According to DFT (r2SCAN), VSc3O6 in R-3 has a unit cell volume (hexagonal axes) of 688.2 Å³ and a number of formula units Z of 6.
At the DFT (r2SCAN) level, Nb2Ru6B in Fm-3m shows a unit cell volume of 493.4 Å³ and a number of formula units Z of 4.
At the rev-vdW-DF2 level, Al3In4PAs6 in R3m shows a unit cell volume (hexagonal axes, Z = 3) of 1109 Å³.
According to DFT-PBEsol, Mg2HgSSe2 in Cmc21 has a unit cell volume of 619.4 Å³ and a number of atoms in the cell of 24.